According to r2SCAN, Dy3LaS6 (space group #11) has a Cv (T = 50 K) of 67 J/(mol K), a Cv (T = 100 K) of 147 J/(mol K), a Cv (T = 200 K) of 213 J/(mol K), a Cv (T = 298 K) of 232 J/(mol K), a Cv (T = 600 K) of 245 J/(mol K) and a Cv (T = 1000 K) of 248 J/(mol K).
At the r2SCAN+U+rVV10 level, Cs2NaMoBr6 (space group Fm-3m) shows a Cv (T = 50 K) of 145 J/(mol K), a Cv (T = 100 K) of 204 J/(mol K), a Cv (T = 200 K) of 235 J/(mol K), a Cv (T = 298 K) of 243 J/(mol K), a Cv (T = 600 K) of 248 J/(mol K) and a Cv (T = 1000 K) of 249 J/(mol K).
At the r2SCAN+rVV10 level, Zn2Ag2Ba3P4 (space group #164) shows a Cv (T = 50 K) of 108 J/(mol K), a Cv (T = 100 K) of 191 J/(mol K), a Cv (T = 200 K) of 246 J/(mol K), a Cv (T = 298 K) of 261 J/(mol K), a Cv (T = 600 K) of 271 J/(mol K) and a Cv (T = 1000 K) of 273 J/(mol K).
At the r2SCAN level, double perovskite OsLa2NaO6 shows a Cv (T = 50 K) of 39 J/(mol K), a Cv (T = 100 K) of 94 J/(mol K), a Cv (T = 200 K) of 167 J/(mol K), a Cv (T = 298 K) of 202 J/(mol K), a Cv (T = 600 K) of 235 J/(mol K) and a Cv (T = 1000 K) of 244 J/(mol K).
At the r2SCAN+rVV10 level, Ca5BaTe6 (space group #12) shows a Cv (T = 50 K) of 138 J/(mol K), a Cv (T = 100 K) of 234 J/(mol K), a Cv (T = 200 K) of 280 J/(mol K), a Cv (T = 298 K) of 290 J/(mol K), a Cv (T = 600 K) of 298 J/(mol K) and a Cv (T = 1000 K) of 299 J/(mol K).
At the r2SCAN+rVV10 level, TiO7I2 (space group #36) shows a Cv (T = 50 K) of 36 J/(mol K), a Cv (T = 100 K) of 86 J/(mol K), a Cv (T = 200 K) of 153 J/(mol K), a Cv (T = 298 K) of 189 J/(mol K), a Cv (T = 600 K) of 230 J/(mol K) and a Cv (T = 1000 K) of 242 J/(mol K).
At the r2SCAN level, Al3Li4Ge3O12Br sodalite shows a Cv (T = 50 K) of 60 J/(mol K), a Cv (T = 100 K) of 156 J/(mol K), a Cv (T = 200 K) of 308 J/(mol K), a Cv (T = 298 K) of 400 J/(mol K), a Cv (T = 600 K) of 515 J/(mol K) and a Cv (T = 1000 K) of 550 J/(mol K).
At the r2SCAN+U level, FeMn2Sr3O9 (space group #164) shows a Cv (T = 50 K) of 42 J/(mol K), a Cv (T = 100 K) of 132 J/(mol K), a Cv (T = 200 K) of 250 J/(mol K), a Cv (T = 298 K) of 304 J/(mol K), a Cv (T = 600 K) of 354 J/(mol K) and a Cv (T = 1000 K) of 366 J/(mol K).
At the r2SCAN level, CuBi5S8 (space group #5) shows a Cv (T = 50 K) of 137 J/(mol K), a Cv (T = 100 K) of 237 J/(mol K), a Cv (T = 200 K) of 311 J/(mol K), a Cv (T = 298 K) of 330 J/(mol K), a Cv (T = 600 K) of 344 J/(mol K) and a Cv (T = 1000 K) of 347 J/(mol K).
According to r2SCAN, HfCu2TeSeS (space group #12) has a Cv (T = 50 K) of 52.2 J/(mol K), a Cv (T = 100 K) of 100.8 J/(mol K), a Cv (T = 200 K) of 133.2 J/(mol K), a Cv (T = 298 K) of 141.6 J/(mol K), a Cv (T = 600 K) of 147.6 J/(mol K) and a Cv (T = 1000 K) of 148.8 J/(mol K).
According to r2SCAN, BiLiF6 (space group #148) has a Cv (T = 50 K) of 40.0 J/(mol K), a Cv (T = 100 K) of 88.0 J/(mol K), a Cv (T = 200 K) of 142.4 J/(mol K), a Cv (T = 298 K) of 167.2 J/(mol K), a Cv (T = 600 K) of 189.6 J/(mol K) and a Cv (T = 1000 K) of 196.0 J/(mol K).
According to r2SCAN, InBiCa2O6 (space group #148) has a Cv (T = 50 K) of 39 J/(mol K), a Cv (T = 100 K) of 97 J/(mol K), a Cv (T = 200 K) of 169 J/(mol K), a Cv (T = 298 K) of 204 J/(mol K), a Cv (T = 600 K) of 236 J/(mol K) and a Cv (T = 1000 K) of 244 J/(mol K).
According to r2SCAN, Li3PS4 (space group Pmn21) has a Cv (T = 50 K) of 32.0 J/(mol K), a Cv (T = 100 K) of 76.0 J/(mol K), a Cv (T = 200 K) of 138.4 J/(mol K), a Cv (T = 298 K) of 165.6 J/(mol K), a Cv (T = 600 K) of 189.6 J/(mol K) and a Cv (T = 1000 K) of 196.0 J/(mol K).
According to r2SCAN, InZr2(PO4)3 (space group R-3c) has a Cv (T = 50 K) of 70 J/(mol K), a Cv (T = 100 K) of 144 J/(mol K), a Cv (T = 200 K) of 241 J/(mol K), a Cv (T = 298 K) of 302 J/(mol K), a Cv (T = 600 K) of 391 J/(mol K) and a Cv (T = 1000 K) of 425 J/(mol K).
At the r2SCAN+U level, Cs2RbMn2F7 (space group I4/mmm) shows a Cv (T = 50 K) of 90 J/(mol K), a Cv (T = 100 K) of 181 J/(mol K), a Cv (T = 200 K) of 254 J/(mol K), a Cv (T = 298 K) of 276 J/(mol K), a Cv (T = 600 K) of 293 J/(mol K) and a Cv (T = 1000 K) of 298 J/(mol K).
At the r2SCAN+rVV10 level, GaInMgSe4 (space group #82) shows a Cv (T = 50 K) of 60.2 J/(mol K), a Cv (T = 100 K) of 112.7 J/(mol K), a Cv (T = 200 K) of 152.6 J/(mol K), a Cv (T = 298 K) of 163.8 J/(mol K), a Cv (T = 600 K) of 172.2 J/(mol K) and a Cv (T = 1000 K) of 173.6 J/(mol K).